Calculated properties

r2SCAN+rVV10 run on C32H20Co2N2O8 [C2/m] finished: elastic constant (C11) = 29.5 GPa, elastic constant (C12) = 19.2 GPa, elastic constant (C13) = 12.6 GPa, elastic constant (C22) = 20.1 GPa, elastic constant (C23) = 5.5 GPa, elastic constant (C33) = 78.7 GPa
r²SCAN run on VCoP [#62] finished: elastic constant (C11) = 370 GPa, elastic constant (C12) = 139 GPa, elastic constant (C13) = 114 GPa, elastic constant (C22) = 351 GPa, elastic constant (C23) = 125 GPa, elastic constant (C33) = 451 GPa
r²SCAN run on LaAu6Al3 [#1] finished: elastic constant (C11) = 172 GPa, elastic constant (C12) = 80.6 GPa, elastic constant (C13) = 90.0 GPa, elastic constant (C22) = 144 GPa, elastic constant (C23) = 82.7 GPa, elastic constant (C33) = 147 GPa
r²SCAN run on Ni5Rh2Ir [#139] finished: elastic constant (C11) = 387 GPa, elastic constant (C12) = 143 GPa, elastic constant (C13) = 180 GPa, elastic constant (C33) = 307 GPa, elastic constant (C44) = 147 GPa, elastic constant (C66) = 80.2 GPa
r2SCAN+U run on Ba3MgMo2O9 [#5] finished: elastic constant (C44) = 76.2 GPa, elastic constant (C55) = 73.2 GPa, elastic constant (C66) = 80.8 GPa, elastic constant (C15) = 11.6 GPa, elastic constant (C25) = -8.3 GPa, elastic constant (C35) = 4.0 GPa
r²SCAN run on NdNi2In [#51] finished: elastic constant (C11) = 161 GPa, elastic constant (C12) = 67.8 GPa, elastic constant (C13) = 37.9 GPa, elastic constant (C22) = 156 GPa, elastic constant (C23) = 72.3 GPa, elastic constant (C33) = 149 GPa
r²SCAN run on SrPd2GeSb [#129] finished: elastic constant (C11) = 137 GPa, elastic constant (C12) = 47.4 GPa, elastic constant (C13) = 73.2 GPa, elastic constant (C33) = 131 GPa, elastic constant (C66) = 17.9 GPa
r²SCAN run on ordered AgGa0.5Al0.5O2 [#82] finished: elastic constant (C11) = 157 GPa, elastic constant (C12) = 121 GPa, elastic constant (C13) = 106 GPa, elastic constant (C33) = 125 GPa, elastic constant (C44) = 18.3 GPa, elastic constant (C66) = 39.8 GPa
r²SCAN run on Mg3Pd2AuIn3 [P-62m] finished: elastic constant (C11) = 151 GPa, elastic constant (C12) = 64.1 GPa, elastic constant (C13) = 67.6 GPa, elastic constant (C33) = 93.2 GPa, elastic constant (C44) = 45.5 GPa
r²SCAN run on TaIr2Zn [#139] finished: elastic constant (C11) = 358 GPa, elastic constant (C12) = 217 GPa, elastic constant (C13) = 230 GPa, elastic constant (C33) = 399 GPa, elastic constant (C44) = 139 GPa, elastic constant (C66) = 178 GPa
r²SCAN run on TaVRh6 [P4/mmm] finished: elastic constant (C11) = 528 GPa, elastic constant (C12) = 121 GPa, elastic constant (C13) = 203 GPa, elastic constant (C33) = 441 GPa, elastic constant (C44) = 205 GPa, elastic constant (C66) = 122 GPa
r²SCAN run on Sc5ZrP6 [#12] finished: elastic constant (C46) = 19.6 GPa
r²SCAN run on Mg9Sn5 [#148] finished: elastic constant (C11) = 106 GPa, elastic constant (C12) = 28.8 GPa, elastic constant (C13) = 14.9 GPa, elastic constant (C33) = 97.5 GPa, elastic constant (C44) = 21.4 GPa, elastic constant (C14) = 0.1 GPa
r²SCAN run on SrRhGa4 [#51] finished: elastic constant (C44) = 52.9 GPa, elastic constant (C55) = 23.4 GPa, elastic constant (C66) = 60.1 GPa
r²SCAN run on BaPt2Ga4 [#71] finished: elastic constant (C44) = 49.6 GPa, elastic constant (C55) = 29.4 GPa, elastic constant (C66) = 71.5 GPa
r2SCAN+rVV10 run on C3H2AgN3O2 [#14] finished: elastic constant (C11) = 104 GPa, elastic constant (C12) = 29.9 GPa, elastic constant (C13) = 17.1 GPa, elastic constant (C22) = 87.9 GPa, elastic constant (C23) = 10.2 GPa, elastic constant (C33) = 34.2 GPa
r2SCAN+rVV10 run on SnSe [#63] (remark: elastically unstable) finished: elastic constant (C44) = -4.6 GPa, elastic constant (C55) = 11.2 GPa, elastic constant (C66) = -4.1 GPa
r2SCAN+rVV10 run on (H3O)AsF6 [#2] finished: elastic constant (C45) = 3.7 GPa, elastic constant (C46) = -1.2 GPa, elastic constant (C56) = -0.6 GPa
r2SCAN+rVV10 run on Pd(BF4)F [C2/c] finished: elastic constant (C46) = -7.9 GPa
r2SCAN+rVV10 run on C15H30O4 [P1] finished: elastic constant (C44) = 9.9 GPa, elastic constant (C55) = 9.7 GPa, elastic constant (C66) = 5.2 GPa, elastic constant (C14) = 2.4 GPa, elastic constant (C15) = -1.2 GPa, elastic constant (C16) = 1.4 GPa
r²SCAN run on Zr2MoCu [#225] finished: elastic constant (C11) = 205 GPa, elastic constant (C12) = 112 GPa, elastic constant (C44) = 61.4 GPa
r²SCAN run on Tm4(Te4O10)(SO4)4 [#2] finished: elastic constant (C11) = 69.5 GPa, elastic constant (C12) = 36.7 GPa, elastic constant (C13) = -10.4 GPa, elastic constant (C22) = 74.9 GPa, elastic constant (C23) = 2.2 GPa, elastic constant (C33) = 90.7 GPa
r²SCAN run on roquesite (CuInS2) finished: elastic constant (C11) = 94.1 GPa, elastic constant (C12) = 62.3 GPa, elastic constant (C13) = 63.3 GPa, elastic constant (C33) = 96.0 GPa, elastic constant (C44) = 39.8 GPa, elastic constant (C66) = 37.7 GPa
r²SCAN run on Zr2Pd2AlBi [#122] finished: elastic constant (C11) = 184 GPa, elastic constant (C12) = 90.3 GPa, elastic constant (C13) = 87.7 GPa, elastic constant (C33) = 181 GPa, elastic constant (C44) = 62.3 GPa, elastic constant (C66) = 61.5 GPa
r²SCAN run on LaRhPdIn [#164] finished: elastic constant (C11) = 132 GPa, elastic constant (C12) = 71.7 GPa, elastic constant (C13) = 56.4 GPa, elastic constant (C33) = 106 GPa, elastic constant (C44) = 26.5 GPa, elastic constant (C14) = -5.8 GPa
r²SCAN run on ZrTi2CuN [#123] finished: elastic constant (C11) = 323 GPa, elastic constant (C12) = 118 GPa, elastic constant (C13) = 68.9 GPa, elastic constant (C33) = 352 GPa, elastic constant (C44) = 71.1 GPa, elastic constant (C66) = 61.5 GPa
r2SCAN+rVV10 run on C8H18O12U [#2] finished: elastic constant (C45) = 2.0 GPa, elastic constant (C46) = 2.2 GPa, elastic constant (C56) = 2.6 GPa
r2SCAN+rVV10 run on Ba3Mg2Bi4 [C2/m] finished: elastic constant (C11) = 58.7 GPa, elastic constant (C12) = 18.6 GPa, elastic constant (C13) = 15.4 GPa, elastic constant (C22) = 56.8 GPa, elastic constant (C23) = 28.9 GPa, elastic constant (C33) = 53.3 GPa
r²SCAN run on Y3TaO7 [#63] finished: elastic constant (C11) = 262 GPa, elastic constant (C12) = 100 GPa, elastic constant (C13) = 116 GPa, elastic constant (C22) = 310 GPa, elastic constant (C23) = 115 GPa, elastic constant (C33) = 331 GPa
r²SCAN run on Mg6In5Sb [#10] finished: elastic constant (C11) = 69.3 GPa, elastic constant (C12) = 32.3 GPa, elastic constant (C13) = 42.5 GPa, elastic constant (C22) = 71.3 GPa, elastic constant (C23) = 33.2 GPa, elastic constant (C33) = 66.1 GPa
r2SCAN+U run on CoCrF6 [#2] finished: elastic constant (C24) = 30.1 GPa, elastic constant (C25) = 0.5 GPa, elastic constant (C26) = -5.0 GPa, elastic constant (C34) = -2.2 GPa, elastic constant (C35) = 1.6 GPa, elastic constant (C36) = -2.5 GPa
r2SCAN+rVV10 run on CsBiMgBr6 [#149] finished: elastic constant (C11) = 27.0 GPa, elastic constant (C12) = 14.8 GPa, elastic constant (C13) = 11.8 GPa, elastic constant (C33) = 13.6 GPa, elastic constant (C44) = 6.6 GPa, elastic constant (C15) = 3.5 GPa